DFT results

compound, symmetry, method, result
Hf2MoAu, P4/mmm, DFT (r2SCAN), (Vxx − Vyy)/Vzz at the Hf site 0.00; highest Hf NQR frequency 127 MHz; electric field gradient (EFG) Vzz at molybdenum nuclei 11.4 ×10²¹ V/m²; (Vxx − Vyy)/Vzz at the Mo site 0.00
InPt2Rh, I-4m2, DFT (r2SCAN), (Vxx − Vyy)/Vzz at the Rh site 0.00; electric field gradient (EFG) Vzz at indium nuclei -2.11 ×10²¹ V/m²; (Vxx − Vyy)/Vzz at the In site 0.00; In NQCC (absolute value) 39.4 MHz; highest In NQR frequency 6.57 MHz
B6Cs2H6, Fm-3m, DFT (r2SCAN), (Vxx − Vyy)/Vzz at the H site 0.00; H NQCC (absolute value) 0.134 MHz; highest H NQR frequency 0.101 MHz
Ga6La2Mg, P-3m1, DFT (r2SCAN), (Vxx − Vyy)/Vzz at the Ga site 0.88; Ga NQCC (absolute value) 23.7 MHz; highest Ga NQR frequency 13.3 MHz
CuPd2Pt2, R-3m, DFT (r2SCAN), (Vxx − Vyy)/Vzz at the Pd site 0.00; electric field gradient (EFG) Vzz at copper nuclei -0.29 ×10²¹ V/m²; (Vxx − Vyy)/Vzz at the Cu site 0.00
RbSrBr3, R-3, r²SCAN+rVV10, (Vxx − Vyy)/Vzz at the Br site 0.72; Br NQCC (absolute value) 23.9 MHz; highest Br NQR frequency 12.9 MHz
AuMoPd2, R-3m, DFT (r2SCAN), (Vxx − Vyy)/Vzz at the Mo site 0.00; electric field gradient (EFG) Vzz at palladium nuclei 5.92 ×10²¹ V/m²; (Vxx − Vyy)/Vzz at the Pd site 0.00
ZnSc2Te4, Fd-3m, r²SCAN+rVV10, (Vxx − Vyy)/Vzz at the Te site 0.00
Cs6S4Y, P63mc, r²SCAN+rVV10, (Vxx − Vyy)/Vzz at the Y site 0.00
LaNi4Sn12, Im-3, DFT (r2SCAN), (Vxx − Vyy)/Vzz at the Sn site 0.90
AgPt6W, P4/mmm, DFT (r2SCAN), (Vxx − Vyy)/Vzz at the W site 0.00; electric field gradient (EFG) Vzz at silver nuclei 4.19 ×10²¹ V/m²; (Vxx − Vyy)/Vzz at the Ag site 0.00
ordered Ba0.25Sr0.75, P4/mmm, DFT (r2SCAN), (Vxx − Vyy)/Vzz at the Ba site 0.00
HfZrMoPt, P4mm, DFT (r2SCAN), (Vxx − Vyy)/Vzz at the Hf site 0.00; electric field gradient (EFG) Vzz at zirconium nuclei 2.84 ×10²¹ V/m²; (Vxx − Vyy)/Vzz at the Zr site 0.00
Ba2Sr13, P-1, DFT (r2SCAN), (Vxx − Vyy)/Vzz at the Ba site 0.50
potassium hexachloromanganate(IV), Fm-3m, r²SCAN+U, (Vxx − Vyy)/Vzz at the Cl site 0.00; Cl NQCC (absolute value) 37.9 MHz; highest Cl NQR frequency 18.9 MHz
Cr2NiS4, Fd-3m, DFT (r2SCAN), (Vxx − Vyy)/Vzz at the S site 0.00; S NQCC (absolute value) 4.01 MHz; highest S NQR frequency 2.01 MHz